Fe₂Zr₃Sc₂ (space group C2/m, #12), absolute temperature 600 K by r²SCAN => cubic-to-harmonic force ratio in percent at classical thermal displacements 21, 100 × τ_4ph⁻¹/τ_total⁻¹ for heat-carrying modes 5, 100 × κ_C/(κ_P + κ_C) 7
Ba6PtTi5O18 (space group P3m1) by r²SCAN => electron effective mass m* 4.70 m_0
PtPdTi₂ (space group Cmmm, #65) by r²SCAN => closest Ti–Pd contact distance 2.78 Å, closest Ti–Pt contact distance 2.78 Å
MnZrSi (space group Pnma, #62) by r²SCAN => daylight transmittance at a film thickness of 10 nm 22 %, Q_LSP (−ε′/ε″) at 633 nm 0.00, reflectance (633 nm) 51 %, reflectance contrast between polarisations at 633 nm 10 points, mean imaginary relative permittivity ε″ due to interband transitions in the 800–2500 nm range 35.3, average C_abs/V of a small sphere in water (λ = 700–1350 nm) 4.5 μm² per μm³
CoB₂O₄ (space group C2/c, #15) by r2SCAN+U => unsigned quadrupole coupling constant (QCC) of B 0.576 MHz, highest B NQR frequency 0.312 MHz
Pb₃NiBa (space group I4mm, #107), lattice parameters set to BaPdPb₃ values by BEEF-vdW => calculated band gap E_g 0.00 eV
GaTeI (space group Pnma, #62) by HSE => calculated minimum direct band gap 2.41 eV
V₂HfNa₃S₆ (space group C2/m, #12) by r²SCAN => electron occupation of the 5d subshell per hafnium atom 2.6, electron occupation of the 3d subshell per vanadium atom 3.7, occupied V 3d band center relative to the valence band maximum -1.54 eV, electron occupation of the 3p subshell per sulfur atom 4.9, occupied S 3p band center relative to the valence band maximum -3.31 eV